| crystal | space group | method | result |
|---|---|---|---|
| ScGaN2 | C2/m | PET-OMAD-S (machine-learned potential) | cell volume V 82.23 Å³; number of atoms in the cell 8; volume per atom 10.28 Å³ |
| Mg2ZnCdS4 | I-4 | r2SCAN | cell volume V 359.9 Å³; number of atoms in the cell 16 |
| BaPb6 | Cmcm | HSEsol | cell volume V 997.2 Å³; number of formula units Z 4; volume per atom 35.62 Å³ |
| Lu4FeMg3 | P4/mmm | r2SCAN | cell volume V 187.7 Å³; number of atoms in the cell 8 |
| NH4K6Na4Be6In4AlF30 | R3m | r²SCAN+rVV10 | cell volume V (hexagonal axes, 168 atoms) 2172 Å³; volume per atom 12.93 Å³ |
| CPNCl2 | P21/m | r²SCAN+D4 | cell volume V (Z = 2) 240.3 Å³ |
| Cu2GeSe3 | Cmc21 | r²SCAN+D3(BJ)-ATM | cell volume V 510.5 Å³; number of atoms in the cell 24 |
| CaMnIrO6 | P312 | r²SCAN+U | cell volume V (Z = 1) 110.2 Å³; volume per atom 12.25 Å³ |
| Na3MnV3S8 | R-3m | r2SCAN | cell volume V (hexagonal axes) 853.6 Å³; number of atoms in the cell 45; volume per atom 18.97 Å³ |
| LiBiO3 | Pccn | r2SCAN | cell volume V 470.0 Å³; number of atoms in the cell 40 |
| Rb2LiI3Br6 | C2/m | r2SCAN | cell volume V (24 atoms) 953.3 Å³ |
| Rb3NbSe3Te | R3m | LDA | cell volume V (hexagonal axes, 24 atoms) 809.8 Å³; volume per atom 33.74 Å³ |
| H2FeO2 | P-3m1 | LDA+U | cell volume V (5 atoms) 38.72 Å³ |
| HfAgCu | P4/nmm | r2SCAN | cell volume V 99.98 Å³; number of atoms in the cell 6 |
| Cd2Pb2PSb3 | C2 | PBEsol | cell volume V 530.8 Å³; number of formula units Z 2 |
| Li4Zn4PN3 | P-43m | PET-OMAD-S (machine-learned potential) | cell volume V 131.1 Å³; number of formula units Z 1; volume per atom 10.92 Å³ |